First-principles data

Formula & Space group & Method & Remark & Result \\
\hline
Co3LuB2 & P6/mmm & r2SCANh & - & unit-cell volume (Z = 1) 64.14 Å³ \\
BaY & P-6m2 & BLYP & - & unit-cell volume 85.77 Å³; number of formula units Z 1 \\
GaNi9Co2 & P4/mmm & DFT (r2SCAN) & - & unit-cell volume 129.4 Å³; number of formula units Z 1 \\
FeInCaF6 & P3m1 & hybrid DFT (HSE06) & - & unit-cell volume (9 atoms) 136.1 Å³ \\
VFeCoGa & P4/nmm & DFT (r2SCAN) & doubtful: the cells may be in different spin or electronic states, so their differences needn't come from the stated change & unit-cell volume (Z = 2) 95.67 Å³ \\
Cd2Sr3As2Se2 & R-3m & r2SCANh & - & unit-cell volume (hexagonal axes) 756.8 Å³; number of formula units Z 3 \\
Sc4SbTe3 & I4/mmm & r2SCAN+rVV10 & - & unit-cell volume (16 atoms) 402.6 Å³; volume per atom 25.16 Å³ \\
CuFeCr4S8 & F-43m & MACE-MPA-0 (machine-learned potential) & not the ground state & unit-cell volume 975.5 Å³; number of formula units Z 4 \\
Zn2SSe & P3m1 & DFT-PBEsol & - & unit-cell volume 166.2 Å³; number of atoms in the cell 8; volume per atom 20.77 Å³ \\
In3GaSe2S2 & P3m1 & PBE+D3(BJ) & - & unit-cell volume (8 atoms) 211.9 Å³ \\
α-copper(I) thiocyanate & - & revTPSS & - & unit-cell volume 523.5 Å³; number of atoms in the cell 32; volume per atom 16.36 Å³ \\
ZnAg2SiSe2Te2 & Fmm2 & PET-OMAD-S (machine-learned potential) & - & unit-cell volume (Z = 4) 842.1 Å³ \\
PbSnCTe & R3m & rVV10 & - & unit-cell volume (hexagonal axes) 369.0 Å³; number of atoms in the cell 12 \\
strontium carbide-II & - & DFT-PBE & - & unit-cell volume (Z = 4) 235.3 Å³ \\
BSe & P-3m1 & r2SCAN+D3(BJ) & - & unit-cell volume 65.51 Å³; number of atoms in the cell 4; volume per atom 16.38 Å³ \\
InCuCa4 & C2/c & DFT (r2SCAN) & - & unit-cell volume 736.8 Å³; number of atoms in the cell 24 \\
InAsSe & Pnma & rev-vdW-DF2 & - & unit-cell volume (12 atoms) 321.8 Å³ \\
MnF2 (manganese(II) fluoride) & P-31m & DFT-PBE & - & unit-cell volume (Z = 3) 119.0 Å³ \\
Ti2CBi2 & P63/mmc & DFT (r2SCAN) & - & unit-cell volume (10 atoms) 208.9 Å³; volume per atom 20.89 Å³ \\
Ge4Si & C2/m & DFT-PBEsol & - & unit-cell volume (20 atoms) 446.6 Å³ \\
HfSnSSe3 & P3m1 & rVV10 & - & unit-cell volume (6 atoms) 153.4 Å³; volume per atom 25.57 Å³ \\
Ca3PI3 & Pmm2 & WC & - & unit-cell volume (7 atoms) 271.9 Å³; volume per atom 38.84 Å³ \\
Al20V2Sr & Fd-3m & DFT (r2SCAN) & - & unit-cell volume 3047 Å³; number of formula units Z 8 \\
InNi3Sc4 & C2/m & DFT-PBEsol & - & unit-cell volume (16 atoms) 269.4 Å³ \\
SnP2O6F2 & P-3 & DFT (LDA) & - & unit-cell volume (Z = 1) 135.2 Å³ \\
Ruddlesden-Popper strontium orthotitanate & I4/mmm & PET-OMAD-S (machine-learned potential) & - & unit-cell volume 187.1 Å³; number of atoms in the cell 14; volume per atom 13.37 Å³ \\
TlF (thallium(I) fluoride) & P63/m & r2SCAN+rVV10 & - & unit-cell volume 281.8 Å³; number of formula units Z 6 \\
SnBi2Sr5O12 & P21/c & DFT (r2SCAN) & - & unit-cell volume (40 atoms) 594.0 Å³ \\
cubic perovskite PZO & - & DFT-PBE & - & unit-cell volume 73.35 Å³; number of formula units Z 1 \\
ReRa2AgS6 & Fm-3m & OFR2 & - & unit-cell volume (Z = 4) 938.0 Å³; volume per atom 23.45 Å³ \\
TlHfSc2 & P4/mmm & HISS & - & unit-cell volume (Z = 1) 93.35 Å³ \\
Cu2CoSiO5 & C2/m & r2SCANh & - & unit-cell volume 407.5 Å³; number of atoms in the cell 36 \\